Computed values

formula, symmetry, system, method, remark, result
K2Mg(CO3)2, R-3m, -, r²SCAN, -, hole effective mass mh* in the (001) plane 1.4 m0; hole eff. mass (c direction) 28 m0
ordered Hf0.5Zr0.5O2, "Pc, no. 7", "H-vacancy pair (H_i–V_Hf), alloy in an ordered configuration", HSE06, the host may rearrange around v_Hf–H_i(+1); the host may rearrange around v_Hf–H_i(0), trap level Et − Ev (+1/0) 1.36 eV; donor ionization energy (+1/0) 4.22 eV